Computed values

## ScRhIrGa in Pmmm
DFT-r2SCAN results
intensity reflection coefficient at 450 nm: 52 %
intensity reflection coefficient at 550 nm: 51 %
intensity reflection coefficient at 633 nm: 48 %
intensity reflection coefficient at 650 nm: 49 %

## Zr3SnP in Cmcm
DFT-r2SCAN results
intensity reflection coefficient at 450 nm: 44 %
intensity reflection coefficient at 550 nm: 47 %
intensity reflection coefficient at 633 nm: 51 %
intensity reflection coefficient at 650 nm: 51 %

## La2Ag3InGa4 in P-4m2
DFT-r2SCAN results
intensity reflection coefficient at 450 nm: 52 %
intensity reflection coefficient at 550 nm: 52 %
intensity reflection coefficient at 633 nm: 56 %
intensity reflection coefficient at 650 nm: 56 %

## SrLaZnGa in F$\bar{4}$3m
DFT-r2SCAN results
intensity reflection coefficient at 450 nm: 67 %
intensity reflection coefficient at 550 nm: 67 %
intensity reflection coefficient at 633 nm: 63 %
intensity reflection coefficient at 650 nm: 61 %

## ordered CuTe$_{0.5}$Se$_{0.25}$S$_{0.25}$ in I$\bar{4}$2m
DFT-r2SCAN results
intensity reflection coefficient at 450 nm: 15 %
intensity reflection coefficient at 550 nm: 75 %
intensity reflection coefficient at 633 nm: 83 %
intensity reflection coefficient at 650 nm: 84 %

## Nb$_2$Co in I4/mcm
DFT-r2SCAN results
intensity reflection coefficient at 450 nm: 59 %
intensity reflection coefficient at 550 nm: 61 %
intensity reflection coefficient at 633 nm: 65 %
intensity reflection coefficient at 650 nm: 65 %

## Ba$_2$Ni$_4$Ga$_3$Ge in P$\bar{4}$m2
DFT-r2SCAN results
intensity reflection coefficient at 450 nm: 43 %
intensity reflection coefficient at 550 nm: 53 %
intensity reflection coefficient at 633 nm: 60 %
intensity reflection coefficient at 650 nm: 61 %

## Pt$_2$NbAl in P4/mmm
DFT-r2SCAN results
intensity reflection coefficient at 450 nm: 46 %
intensity reflection coefficient at 550 nm: 48 %
intensity reflection coefficient at 633 nm: 53 %
intensity reflection coefficient at 650 nm: 54 %

## MgPdIn4 in Cmcm
DFT-r2SCAN results
intensity reflection coefficient at 450 nm: 77 %
intensity reflection coefficient at 550 nm: 77 %
intensity reflection coefficient at 633 nm: 75 %
intensity reflection coefficient at 650 nm: 75 %

## V2PdC in P63/mmc
DFT-r2SCAN results
intensity reflection coefficient at 450 nm: 58 %
intensity reflection coefficient at 550 nm: 63 %
intensity reflection coefficient at 633 nm: 65 %
intensity reflection coefficient at 650 nm: 66 %

## Sr$_2$YMg$_9$ in R$\bar{3}$m
DFT-r2SCAN results
intensity reflection coefficient at 450 nm: 64 %
intensity reflection coefficient at 550 nm: 63 %
intensity reflection coefficient at 633 nm: 62 %
intensity reflection coefficient at 650 nm: 62 %

## RhCu$_4$Zn in C2/m
DFT-r2SCAN results
intensity reflection coefficient at 450 nm: 61 %
intensity reflection coefficient at 550 nm: 64 %
intensity reflection coefficient at 633 nm: 64 %
intensity reflection coefficient at 650 nm: 63 %

## LaMg$_2$Ge in P4/mmm
DFT-r2SCAN results
intensity reflection coefficient at 450 nm: 54 %
intensity reflection coefficient at 550 nm: 61 %
intensity reflection coefficient at 633 nm: 64 %
intensity reflection coefficient at 650 nm: 64 %

## TiNi$_5$Sb in P4/mmm
DFT-r2SCAN results
intensity reflection coefficient at 450 nm: 61 %
intensity reflection coefficient at 550 nm: 67 %
intensity reflection coefficient at 633 nm: 69 %
intensity reflection coefficient at 650 nm: 70 %

## Ba$_3$Sb$_2$F in Cmcm
r2SCAN+rVV10 results
intensity reflection coefficient at 450 nm: 29 %
intensity reflection coefficient at 550 nm: 30 %
intensity reflection coefficient at 633 nm: 24 %
intensity reflection coefficient at 650 nm: 23 %

## MgCuSn in P6$_3$mc
DFT-r2SCAN results
intensity reflection coefficient at 450 nm: 61 %
intensity reflection coefficient at 550 nm: 46 %
intensity reflection coefficient at 633 nm: 46 %
intensity reflection coefficient at 650 nm: 44 %

## Mg$_6$Ag$_5$ in Immm
DFT-r2SCAN results
intensity reflection coefficient at 450 nm: 78 %
intensity reflection coefficient at 550 nm: 72 %
intensity reflection coefficient at 633 nm: 74 %
intensity reflection coefficient at 650 nm: 76 %

## SrMgPdSi2 in I-4m2
DFT-r2SCAN results
intensity reflection coefficient at 450 nm: 44 %
intensity reflection coefficient at 550 nm: 42 %
intensity reflection coefficient at 633 nm: 38 %
intensity reflection coefficient at 650 nm: 37 %

## EuTiO$_3$ in I4/mcm
DFT-r2SCAN results
intensity reflection coefficient at 450 nm: 15 %
intensity reflection coefficient at 550 nm: 10 %
intensity reflection coefficient at 633 nm: 8 %
intensity reflection coefficient at 650 nm: 9 %

## La$_3$Pt$_2$Ge$_4$ in C2/m
DFT-r2SCAN results
intensity reflection coefficient at 450 nm: 44 %
intensity reflection coefficient at 550 nm: 48 %
intensity reflection coefficient at 633 nm: 50 %
intensity reflection coefficient at 650 nm: 51 %

## HfCuZn4 in P4/mmm
DFT-r2SCAN results
intensity reflection coefficient at 450 nm: 54 %
intensity reflection coefficient at 550 nm: 52 %
intensity reflection coefficient at 633 nm: 58 %
intensity reflection coefficient at 650 nm: 60 %

## BaPt$_3$Al$_2$ in P6/mmm
DFT-r2SCAN results
intensity reflection coefficient at 450 nm: 55 %
intensity reflection coefficient at 550 nm: 66 %
intensity reflection coefficient at 633 nm: 69 %
intensity reflection coefficient at 650 nm: 70 %

## Ba$_3$Mg$_2$P$_4$ in C2/m
r2SCAN+rVV10 results
intensity reflection coefficient at 450 nm: 35 %
intensity reflection coefficient at 550 nm: 33 %
intensity reflection coefficient at 633 nm: 31 %
intensity reflection coefficient at 650 nm: 31 %

## MgCu$_3$Zn$_9$ in C2/m
DFT-r2SCAN results
intensity reflection coefficient at 450 nm: 73 %
intensity reflection coefficient at 550 nm: 77 %
intensity reflection coefficient at 633 nm: 79 %
intensity reflection coefficient at 650 nm: 79 %